crystal  symmetry  method  minimum Au–Au interatomic distance [Å]  closest Ta–Au contact distance [Å]  minimum Ta–Ta interatomic distance [Å]
tetragonal Ta3Au4  I4/mmm  DFT (r2SCAN)  2.83  2.84  2.84